HSE06 run on C8H18Cd2Cl4N2O6 (P2_1/c) finished: computed bandgap in the monolayer limit = 5.40 eV
HSE06 run on Sc3SeBr7 (P3m1) finished: computed bandgap in the monolayer limit = 3.68 eV
r²SCAN+rVV10 run on NiVTe4 (C2/m) finished: computed bandgap in the monolayer limit = 0.00 eV
HSE06 run on gallium selenide (R-3m) finished: computed bandgap in the monolayer limit = 2.82 eV
HSE06 run on titanium trichloride (C2/c) finished: computed bandgap in the monolayer limit = 2.70 eV
HSE06 run on Ni(NO3)2·2H2O (P21/c) finished: computed bandgap in the monolayer limit = 5.03 eV
HSE06 run on C2HAgN4O2 (P2_1/c) finished: computed bandgap in the monolayer limit = 3.15 eV
r²SCAN+rVV10 run on In2Ta3Se6 (P-6m2) finished: computed bandgap in the monolayer limit = 0.00 eV
HSE06 run on TaGaBr6 (C2/m) finished: computed bandgap in the monolayer limit = 1.32 eV
HSE06 run on SnZrNiS3 (P2_1/m) finished: computed bandgap in the monolayer limit = 1.04 eV
r²SCAN+rVV10 run on GdBiTe3 (R3m) finished: computed bandgap in the monolayer limit = 1.52 eV
HSE06 run on CaMo2O11Se2 (P-1) finished: computed bandgap in the monolayer limit = 4.17 eV
HSE06 run on Fe2Sr3O5Br2 (I4/mmm) finished: computed bandgap in the monolayer limit = 3.67 eV
r²SCAN+rVV10 run on PtVS4 (P1) finished: computed bandgap in the monolayer limit = 0.57 eV, computed minimum direct band gap of the monolayer = 0.59 eV, computed single-layer band gap including spin-orbit interaction = 0.55 eV
HSE06 run on vanadium pentoxide (Pnma) finished: computed bandgap in the monolayer limit = 3.74 eV
HSE06 run on CrFeO2Cl2 (Pmm2) finished: computed bandgap in the monolayer limit = 2.71 eV
r²SCAN+rVV10 run on ReTcS4 (P-1) finished: computed bandgap in the monolayer limit = 1.39 eV, computed minimum direct band gap of the monolayer = 1.44 eV, computed single-layer band gap including spin-orbit interaction = 1.35 eV
HSE06 run on beryllium telluride (R-3m) finished: computed bandgap in the monolayer limit = 2.70 eV
HSE06 run on Re2RbO2F9 (P2/c) finished: computed bandgap in the monolayer limit = 3.19 eV
HSE06 run on TiLuO3I (C2/m) finished: computed bandgap in the monolayer limit = 2.84 eV
HSE06 run on C20H12FeN8Pt (P-1) finished: computed bandgap in the monolayer limit = 2.59 eV
r²SCAN+rVV10 run on Li2C6H4O8S2·2H2O (P-1) finished: computed bandgap in the monolayer limit = 3.56 eV
HSE06 run on InAlSe3 (C2/m) finished: computed bandgap in the monolayer limit = 2.14 eV
HSE06 run on GaSiSe3 (P-31m) finished: computed bandgap in the monolayer limit = 2.19 eV
HSE06 run on beryllium imide (P4/nmm) finished: computed bandgap in the monolayer limit = 4.20 eV
HSE06 run on Sn2CaK2S4 (C2/m) finished: computed bandgap in the monolayer limit = 2.95 eV